Simulation summary

## ZnRh$_{2}$O$_{4}$(110) [Fd$\bar{3}$m]/InGaAs$_{2}$(100) [P$\bar{4}$m2] [zincblende (110)]
r2SCAN+rVV10 results
W$_{sep}$: 2.41 J/m^2
shortest interatomic distance across the interface: 1.83 Å
dipole-induced potential shift at the interface: 0.48 eV

## ZnSnAs$_{2}$(110) [I$\bar{4}$2d]/GaSb(110) [F$\bar{4}$3m]
r2SCAN+rVV10 results
W$_{sep}$: 1.45 J/m^2
shortest interatomic distance across the interface: 2.45 Å
dipole-induced energy shift at the interface: 0.17 eV